Simulation summary

formula; symmetry; case; functional; cubic anharmonic force as a percentage of the harmonic force at classical thermal displacements; percentage contribution of four-phonon processes to the scattering of heat-carrying phonons; percentage of lattice thermal conductivity from wave-like tunnelling
alpha-manganese(II) selenide; -; at 300 K; DFT (r2SCAN); 25; 23; 4
Sr2ZnBiSb; Cmc21; at 600 K; r2SCAN+rVV10; 28; 17; 28
V3Sn; Pm-3n; at 300 K; DFT (r2SCAN); 14; 4; 2
BaCu3O4; Cmmm; at 600 K; DFT (r2SCAN); 29; 15; 16
ThFeAsN; P4/nmm; at 600 K; DFT (r2SCAN); 21; 20; 2
Sr2CaTe3; P-3m1; at 300 K; r2SCAN+rVV10; 20; 12; 2
ZnGaSnSb3; Imm2; at 600 K; r2SCAN+rVV10; 26; 26; 2
SnGe3; P-4m2; at 300 K; DFT (r2SCAN); 16; 9; 0.00